Computed values

DFT (r2SCAN) run on SrP8N14 (Cmcm) finished: Sr phonon band center = 113 1/cm, P phonon band center = 589 1/cm, N phonon band center = 674 1/cm
DFT (r2SCAN) run on La₃BiO₃ (C2/m) finished: La phonon band center = 122 1/cm, Bi phonon band center = 73 1/cm, O phonon band center = 313 1/cm
DFT (r2SCAN) run on ordered Mg₀.₅Zn₀.₅O (Pna2₁) finished: Mg phonon band center = 359 1/cm, Zn phonon band center = 186 1/cm, O phonon band center = 451 1/cm
r²SCAN+rVV10 run on AtCl₃ (Cmc2₁) finished: At phonon band center = 83 1/cm, Cl phonon band center = 151 1/cm